Si₃NbO₈ (Cmmm, #65) by MACE-MPA-0 (machine-learned potential) => ΔHf -2.0 eV/atom
HfTiZn4 (Pmmm) by r2SCAN => plasma energy ħω_p 3.68 eV, rms band velocity at the Fermi level 3.54 ×10⁵ m/s, ρ·λ 13.6 ×10⁻¹⁶ Ω m², ωp,min 2.47 eV, largest principal plasma frequency 5.31 eV, best-axis ρλ 6.75 ×10⁻¹⁶ Ω m²
AlB2P2As (I-4m2) by PBEsol => lowest zone-centre optic mode frequency (negative when imaginary) 144.1 cm-1
Fm-3m Ag(100) on Pm-3m RbMnF3(100) by r²SCAN+rVV10 => d_min (film–substrate) 2.57 Å, interface dipole potential step ΔV 0.464 eV